Q: What does MACE-MPA-0 (machine-learned potential) give for In₆AlAs₇ (Cm)?
A: The unit cell volume (28 atoms) is 803.4 Å³ and the volume per atom is 28.69 Å³.

Task: estimate the PET-OMAD-S (machine-learned potential) result for InGa5Al2N2P6 (Cm).
Answer: unit cell volume 592.7 Å³ and number of atoms in the cell 32

Q: What does MS2 give for A15 Zr₃Au (Pm-3n)?
A: The cell volume V is 164.5 Å³ and the number of atoms in the cell is 8.

Q: What does PET-OMat-S (machine-learned potential) give for L12 FePt₃ (Pm-3m) (remark: not the ground state)?
A: The cell volume (4 atoms) is 59.62 Å³ and the volume per atom is 14.91 Å³.

Q: What does PET-OMat-S (machine-learned potential) give for Hf₃PdCoAgAl₃ (P-6)?
A: The cell volume is 154.7 Å³ and the number of atoms in the cell is 9.

Q: What does HSE06 hybrid DFT give for Zr₂Sn (I4/mcm)?
A: The unit cell volume (12 atoms) is 272.5 Å³.

Q: What does r2SCAN+rVV10 give for ReCl₄ (Cmmm) (remark: doubtful: it relaxed to a cell whose proportions differ from the given one's by over 8%)?
A: The conventional cell volume is 232.8 Å³ and the number of atoms in the cell is 10.

Task: estimate the PET-OMAD-S (machine-learned potential) result for In2GaBAl4N8 (Cm).
Answer: unit cell volume (Z = 2) 355.5 Å³ and volume per atom 11.11 Å³

Task: estimate the r2SCAN meta-GGA result for GeNb₉O₉Cl₂₀F (Cm).
Answer: conventional cell volume 1748 Å³, number of atoms in the cell 80 and volume per atom 21.85 Å³

Q: What does PET-MAD-S 1.6+D3(BJ) (machine-learned potential) give for CuI (P-3m1)?
A: The volume of the unit cell (4 atoms) is 103.8 Å³ and the volume per atom is 25.96 Å³.

Task: estimate the HSE06 hybrid DFT result for Hf₂N (Pnnm).
Answer: unit-cell volume (6 atoms) 92.16 Å³ and volume per atom 15.36 Å³

Q: What does PET-MAD-S 1.6 (machine-learned potential) give for WMo₃N₄ (Cmce) (remark: doubtful: the cells may differ in a second way, such as a distortion that only some of them made, so their differences needn't come from the stated change)?
A: The cell volume V is 319.5 Å³ and the number of formula units Z is 4.

Q: What does r2SCAN meta-GGA give for ThIrGa₃ (I4mm)?
A: The volume of the conventional unit cell is 192.9 Å³ and the number of atoms in the cell is 10.

Task: estimate the r2SCAN+rVV10 result for Cd₃BeS₄ (I-42m).
Answer: volume of the unit cell 348.3 Å³, number of formula units Z 2 and volume per atom 21.77 Å³

Q: What does r2SCAN+rVV10 give for ordered ZnSnAs₁.₅P₀.₅ (P-3m1)?
A: The unit cell volume is 177.5 Å³ and the number of atoms in the cell is 8.

Q: What does BLYP give for Sc₂AuIn (P4/mmm)?
A: The volume of the conventional unit cell is 88.55 Å³ and the number of atoms in the cell is 4.